HgSb2F8 (C2/m, no. 12) by r2SCAN -> conventional cell volume (Z = 2) 358.0 Å³, volume per atom 16.27 Å³
Eu2H3Cl (P-3m1) by HISS -> conventional cell volume 97.56 Å³, number of formula units Z 1, volume per atom 16.26 Å³
Tl4O4ClFI2 (Fmm2, no. 42) by vdW-DF2 -> conventional cell volume (Z = 4) 1213 Å³
Mg3MoN4 (C2) by r2SCAN -> conventional cell volume (Z = 4) 330.6 Å³
Ti6TaRe2 (C2/m, no. 12) by r2SCAN -> conventional cell volume 296.1 Å³, number of formula units Z 2
AlP (P6_3mc, no. 186) by r2SCAN+rVV10 -> conventional cell volume (8 atoms) 163.6 Å³, volume per atom 20.45 Å³
GeSi7 (P-43m, no. 215) by LDA -> conventional cell volume 160.3 Å³, number of formula units Z 1
Al3B5As8 (Pm, no. 6) by LDA -> conventional cell volume (16 atoms) 263.7 Å³, volume per atom 16.48 Å³
ReMo3S8 (Imm2, no. 44) by LDA -> conventional cell volume 399.8 Å³, number of formula units Z 2, volume per atom 16.66 Å³
Ni6TiGe4 (P-6m2, no. 187) by HSEsol -> conventional cell volume (11 atoms) 135.2 Å³
B2 TlY by PBEsol -> conventional cell volume 52.02 Å³, number of formula units Z 1, volume per atom 26.01 Å³
BaTaN3 (Cmcm, no. 63) by HSE12s -> conventional cell volume (20 atoms) 354.2 Å³